## Ba3N4Zn3 (Pmmn, #59)
r²SCAN results
volume of the conventional unit cell: 1602 Å³
number of atoms in the cell: 80

## δ-Lu6O12U
r²SCAN results
volume of the conventional unit cell (hexagonal axes): 760.4 Å³
number of formula units Z: 3
volume per atom: 13.34 Å³

## GdFePt (Imma)
PET-OMat-S (machine-learned potential) results
volume of the conventional unit cell: 213.8 Å³
number of atoms in the cell: 12
volume per atom: 17.82 Å³

## In5S7 (C2/m, #12)
r²SCAN results
volume of the conventional unit cell (24 atoms): 548.6 Å³
volume per atom: 22.86 Å³

## AsLi6NbO8 (P2, #3)
SevenNet-l3i5 (machine-learned potential) results
volume of the conventional unit cell: 148.7 Å³
number of formula units Z: 1

## Cs2Ge3Se8Zn (P2_12_12_1, #19)
rev-vdW-DF2 results
volume of the conventional unit cell (Z = 4): 1683 Å³

## Ag2H6N2IBr (Pm)
PET-MAD-S 1.6 (machine-learned potential) results
volume of the conventional unit cell (Z = 1): 185.3 Å³

## GeTi6 (P-6m2, #187)
r²SCAN results
volume of the conventional unit cell (Z = 9): 1040 Å³

## CoInNiSc (F-43m, #216)
GAM results
volume of the conventional unit cell (16 atoms): 253.6 Å³

## GeO2 (P213)
PBEsol results
volume of the conventional unit cell: 387.8 Å³
number of formula units Z: 8

## Cs3PS4 (I-43m, #217)
AM05 results
volume of the conventional unit cell: 596.0 Å³
number of formula units Z: 2

## HfO4Sn (Pmn2_1, #31)
PBEsol results
volume of the conventional unit cell (Z = 2): 148.1 Å³
volume per atom: 12.34 Å³

## Al2SiO5 (P-1)
r²SCAN results
volume of the conventional unit cell: 146.9 Å³
number of formula units Z: 2
volume per atom: 9.180 Å³

## Si3P4 (P63/m)
r2SCAN+SOC results
volume of the conventional unit cell: 300.9 Å³
number of atoms in the cell: 14
volume per atom: 21.50 Å³

## NiSiU (Pnma, #62)
r²SCAN results
volume of the conventional unit cell: 188.5 Å³
number of atoms in the cell: 12

## BaGa3In4 (P4/mmm, #123)
PBE results
volume of the conventional unit cell: 214.9 Å³
number of formula units Z: 1

## BRh3Ti (Pm-3m, #221)
r²SCAN results
volume of the conventional unit cell: 66.15 Å³
number of atoms in the cell: 5

## Pb2ZrNbO6 (R3m)
HSE03 results
volume of the conventional unit cell (hexagonal axes): 418.6 Å³
number of atoms in the cell: 30

## PoSZr (Pnma, #62)
vdW-DF2 results
volume of the conventional unit cell (Z = 4): 382.7 Å³

## Ge3Te4 (R-3m)
HSEsol results
volume of the conventional unit cell (hexagonal axes, 21 atoms): 554.2 Å³
volume per atom: 26.39 Å³

## Ag2InSr4 (R-3m, #166)
r²SCAN results
volume of the conventional unit cell (hexagonal axes, Z = 3): 734.2 Å³

## rhombohedral Bi (R-3m)
OFR2 results
volume of the conventional unit cell (hexagonal axes): 207.8 Å³
number of atoms in the cell: 6

## Ti3MoCu2 (P4/mmm)
PBEsol results
volume of the conventional unit cell (6 atoms): 86.79 Å³
volume per atom: 14.46 Å³

## CaO4S (F-43m, #216)
PBE results
volume of the conventional unit cell: 633.6 Å³
number of formula units Z: 4